{"compound": "AlNbRu2", "space_group": "Fm-3m", "method": "HSE06 + SOC", "undoped conductivity over relaxation time (300 K) [×10¹⁸ per Ω m s]": 0.045, "undoped conductivity over relaxation time (600 K) [×10¹⁸ per Ω m s]": 0.85, "undoped conductivity over relaxation time (900 K) [×10¹⁸ per Ω m s]": 3.0}
{"compound": "delta-Ni2Al3", "system": "applied [1-100]–[0001] shear of +2.25%", "method": "HSE06 hybrid DFT", "calculated band gap [eV]": 0.00}
{"compound": "PdIrBa2Ge", "space_group": "P4/nmm", "method": "r2SCAN meta-GGA", "quadrupole coupling size (Ge) [MHz]": 8.05, "highest NQR line (Ge) [MHz]": 1.34}
{"compound": "Zr2LaNaO6", "space_group": "C2/c", "method": "MACE-MPA-0 (machine-learned potential)", "volume [Å³/atom]": 17.5}